{"compound": "Li₆Ho(BO₃)₃", "space_group": "P2₁/c", "method": "r2SCAN", "occupation n_5d per Ho atom": 1.2, "holmium 5d band centre (filled states only, valence band top at zero) [eV]": -3.13, "occupation n_2p per B atom": 1.1, "boron 2p band centre (filled states only, valence band top at zero) [eV]": -4.23, "occupation n_2p per O atom": 5.1, "oxygen 2p band centre (filled states only, valence band top at zero) [eV]": -2.54}
{"compound": "Ca₃Ru₂O₇", "space_group": "P2/c", "method": "r2SCAN", "occupation n_4d per Ru atom": 5.9, "centroid of the occupied Ru 4d PDOS (E_F = 0) [eV]": -4.20, "occupation n_2p per O atom": 5.1, "centroid of the occupied O 2p PDOS (E_F = 0) [eV]": -4.43}
{"compound": "AgZn₆In", "space_group": "Pmm2", "method": "r2SCAN", "occupation n_5p per In atom": 3.5, "centroid of the occupied In 5p PDOS (E_F = 0) [eV]": -4.24}
{"compound": "Rb3Pt2O6", "space_group": "R-3", "method": "r2SCAN", "occupation n_4p per Rb atom": 6.0, "centroid of the occupied Rb 4p PDOS (E_F = 0) [eV]": -10.44, "occupation n_5d per Pt atom": 7.5, "centroid of the occupied Pt 5d PDOS (E_F = 0) [eV]": -4.09, "occupation n_2p per O atom": 4.9, "centroid of the occupied O 2p PDOS (E_F = 0) [eV]": -3.20}
{"compound": "Mg₇In₁₂Sn", "space_group": "R3̄", "method": "r2SCAN", "occupation n_5s per In atom": 1.4, "centroid of the occupied In 5s PDOS (E_F = 0) [eV]": -5.03, "occupation n_5p per In atom": 2.2, "centroid of the occupied In 5p PDOS (E_F = 0) [eV]": -3.20, "occupation n_5s per Sn atom": 1.7, "centroid of the occupied Sn 5s PDOS (E_F = 0) [eV]": -7.10}
{"compound": "LiYPt₂Ge₂", "space_group": "P3̄m1", "method": "r2SCAN", "occupation n_4d per Y atom": 2.0, "centroid of the occupied Y 4d PDOS (E_F = 0) [eV]": -2.76, "occupation n_5d per Pt atom": 9.0, "centroid of the occupied Pt 5d PDOS (E_F = 0) [eV]": -3.79, "occupation n_4s per Ge atom": 1.4, "centroid of the occupied Ge 4s PDOS (E_F = 0) [eV]": -9.25}
{"compound": "Sc₆RhSb₂", "space_group": "P6̄2m", "method": "r2SCAN", "occupation n_3d per Sc atom": 1.8, "centroid of the occupied Sc 3d PDOS (E_F = 0) [eV]": -1.73, "occupation n_4d per Rh atom": 8.4, "centroid of the occupied Rh 4d PDOS (E_F = 0) [eV]": -2.92, "occupation n_5s per Sb atom": 1.6, "centroid of the occupied Sb 5s PDOS (E_F = 0) [eV]": -10.13}
{"compound": "LaRu2GeP", "space_group": "I4mm", "method": "r2SCAN", "occupation n_4s per Ge atom": 1.3, "centroid of the occupied Ge 4s PDOS (E_F = 0) [eV]": -9.36, "occupation n_4p per Ge atom": 2.7, "centroid of the occupied Ge 4p PDOS (E_F = 0) [eV]": -3.59, "occupation n_3p per P atom": 3.3, "centroid of the occupied P 3p PDOS (E_F = 0) [eV]": -4.80}